Task: estimate the DFT-r2SCAN result for Sc10Ge3As3 (space group P-62m).
Answer: r2SCAN resistivity of a square wire of width 8 nm at 300 K, including any spin-orbit correction 112.2 μΩ-cm, Drude relaxation time at 300 K (r2SCAN, with any spin-orbit correction) 14.7 fs, Ziman resistivity ρe-ph at T = 77 K (r²SCAN plus SOC correction, if any) 10.98 μΩ-cm, plasma energy ħω_p (r2SCAN) 2.02 eV, phonon-limited TCR at 300 K (r2SCAN, including any SOC correction) 0.372 % per K and resistivity anisotropy ρ_max/ρ_min (r2SCAN, with any spin-orbit correction) 1.08